Simulation summary

W2CuCaO8 in P-1 / r2SCAN+U / net magnetic moment 0.0 μB per atom
MgHfO3 in R-3, at 300 K / r2SCAN meta-GGA / cubic forces at classical thermal displacements percent of harmonic 14 / four phonon percent of heat carrying phonons scattering 4 / tunnelling percent of conductivity 3
Fe2MoO4 in C2/m, at 600 K / r2SCAN+U / frequency below which heat is carried in 100 nm grains (50%) 90 cm-1 / frequency below which heat is carried in 100 nm grains (90%) 192 cm-1
YTlK2F6 in R3 / r2SCAN meta-GGA / volume 20 Å³ per atom
CrAsTe4 in P2/m / r2SCAN+rVV10 / exfoliation energy 23.8 meV/Å² / exfoliation energy 111 meV/atom / exfoliation energy without relaxing the layer 32.3 meV/Å² / layer states at Fermi level 0.33 per eV per atom / layer work function 5.25 eV
GaS in R-3m / vdW-DF / mean electron effective mass 0.21 electron masses
InRu2La2 in C2/c / r2SCAN meta-GGA / electrons per atom (filled shells, La 5d) 2.1 / band centre from the Fermi level (filled shells, La 5d) -2.05 eV / electrons per atom (filled shells, La 4f) 0.3 / band centre from the Fermi level (filled shells, La 4f) -1.47 eV / electrons per atom (filled shells, Ru 4d) 7.4 / band centre from the Fermi level (filled shells, Ru 4d) -1.85 eV
amorphous strontium boron aluminum silicon oxynitride (Sr0.31B0.28Al0.23Si0.18O0.688N0.498) / r2SCAN+rVV10 (remark: a learned potential made the glass) / longitudinal speed of sound 5.80 km/s / transverse speed of sound 3.13 km/s